Q: What does r²SCAN+rVV10 give for Mo2Cu2Te5 in P-3, no. 147?
A: The volume of the conventional unit cell is 1721 Å³, the number of formula units Z is 8 and the volume per atom is 23.90 Å³.

Task: estimate the r²SCAN result for double perovskite IrYSr2O6 in Fm-3m, no. 225.
Answer: volume of the conventional unit cell (Z = 4) 558.4 Å³

Q: What does HSE give for TaIrSi2 in Pmc21?
A: The volume of the conventional unit cell is 115.5 Å³, the number of atoms in the cell is 8 and the volume per atom is 14.43 Å³.

Task: estimate the HSE result for Ag2KCs3SbAs in Pm, no. 6.
Answer: volume of the conventional unit cell (8 atoms) 309.7 Å³

Q: What does optB86b-vdW give for tantalum nickel sulfide in Cmcm, no. 63?
A: The volume of the conventional unit cell is 622.7 Å³ and the number of atoms in the cell is 32.

Task: estimate the r²SCAN+D4 result for pilsenite (Bi4Te3).
Answer: volume of the conventional unit cell (hexagonal axes, Z = 3) 710.2 Å³

Q: What does MACE-MPA-0+D3(BJ) (machine-learned potential) give for 15R-ZnS in R3m?
A: The volume of the conventional unit cell (hexagonal axes) is 585.1 Å³, the number of atoms in the cell is 30 and the volume per atom is 19.50 Å³.

Task: estimate the HSE result for SnGaMn in I4mm, no. 107.
Answer: volume of the conventional unit cell (6 atoms) 120.5 Å³

Task: estimate the r²SCAN result for BaCeCo2O6 in P4/mmm.
Answer: volume of the conventional unit cell (Z = 1) 112.1 Å³

Q: What does GGA-PBE give for CuAu-type BiNa?
A: The volume of the conventional unit cell (Z = 1) is 58.20 Å³.

Task: estimate the r²SCAN result for PdLi2 in P6/mmm, no. 191.
Answer: volume of the conventional unit cell (3 atoms) 41.70 Å³ and volume per atom 13.90 Å³

Task: estimate the HSE result for ordered GaSb0.5P0.5 in I-42d, no. 122.
Answer: volume of the conventional unit cell 387.7 Å³ and number of atoms in the cell 16